{"formula": "orthorhombic Ni2Pd3Pt3", "sg": "Pmmm", "xc": "r2SCAN", "DOS at E_F with SOC [per eV per atom]": 1.14}
{"formula": "Na2Sc2Bi2O", "sg": "I4/mmm", "xc": "r2SCAN", "DOS at E_F with SOC [per eV per atom]": 0.08}
{"formula": "cubic La3GaI3", "sg": "I4_132", "xc": "r2SCAN+rVV10", "DOS at E_F with SOC [per eV per atom]": 0.45}
{"formula": "NbSbTe4", "sg": "Cmc21", "xc": "r2SCAN+rVV10", "DOS at E_F with SOC [per eV per atom]": 0.23}
{"formula": "tetragonal TaMnIr2", "sg": "I4/mmm", "xc": "r2SCAN", "DOS at E_F with SOC [per eV per atom]": 0.27, "cohesive energy per atom with spin-orbit coupling (SOC) [eV per atom]": 6.51}
{"formula": "tetragonal CaTi2Sb2O", "sg": "P4/mmm", "xc": "r2SCAN", "DOS at E_F with SOC [per eV per atom]": 0.18}
{"formula": "tetragonal TaV4W5", "sg": "P4/mmm", "xc": "r2SCAN", "DOS at E_F with SOC [per eV per atom]": 0.84, "cohesive energy per atom with spin-orbit coupling (SOC) [eV per atom]": 6.46}
{"formula": "monoclinic Au8Zn2Sn", "sg": "C2/m", "xc": "r2SCAN", "DOS at E_F with SOC [per eV per atom]": 0.32}
{"formula": "orthorhombic Y2Au5Al8Si2", "sg": "Cmmm", "xc": "r2SCAN", "DOS at E_F with SOC [per eV per atom]": 0.32}
{"formula": "cubic CrCu4Sn", "sg": "F-43m", "xc": "r2SCAN", "DOS at E_F with SOC [per eV per atom]": 0.30}
{"formula": "tetragonal Ni2PtSn", "sg": "P4/mmm", "xc": "r2SCAN", "DOS at E_F with SOC [per eV per atom]": 0.38}
{"formula": "hexagonal TiAuGa", "sg": "P6_3/mmc", "xc": "r2SCAN", "DOS at E_F with SOC [per eV per atom]": 0.56}
{"formula": "tetragonal ScPt4In3", "sg": "I4/mmm", "xc": "r2SCAN", "DOS at E_F with SOC [per eV per atom]": 0.30}
{"formula": "orthorhombic Ba2YMnTe5", "sg": "Cmc2_1", "xc": "r2SCAN+rVV10", "DOS at E_F with SOC [per eV per atom]": 0.30}
{"formula": "tetragonal SrRhSn5", "sg": "P4/mmm", "xc": "r2SCAN", "DOS at E_F with SOC [per eV per atom]": 0.28}
{"formula": "tetragonal LaAg2SnGe", "sg": "I4mm", "xc": "r2SCAN", "DOS at E_F with SOC [per eV per atom]": 0.24}
{"formula": "rhombohedral Ag6IrBr12", "sg": "R-3", "xc": "r2SCAN+rVV10", "DOS at E_F with SOC [per eV per atom]": 0.49}
{"formula": "YSc5Au6", "sg": "Immm", "xc": "r2SCAN", "DOS at E_F with SOC [per eV per atom]": 0.65}
{"formula": "rhombohedral Th3Au4", "sg": "R-3", "xc": "r2SCAN", "DOS at E_F with SOC [per eV per atom]": 0.85}
{"formula": "tetragonal Ni9AlSb2", "sg": "P4/mmm", "xc": "r2SCAN", "DOS at E_F with SOC [per eV per atom]": 0.38}
{"formula": "orthorhombic BaCuInSn2", "sg": "Imm2", "xc": "r2SCAN", "DOS at E_F with SOC [per eV per atom]": 0.29}
{"formula": "orthorhombic BaAlSn", "sg": "Pnma", "xc": "r2SCAN", "DOS at E_F with SOC [per eV per atom]": 0.25}
{"formula": "tetragonal Sr2Ag4InBi3", "sg": "P-4m2", "xc": "r2SCAN+rVV10", "DOS at E_F with SOC [per eV per atom]": 0.24}
{"formula": "hexagonal Y7Pt5In6Ge3", "sg": "P-6", "xc": "r2SCAN", "DOS at E_F with SOC [per eV per atom]": 0.31}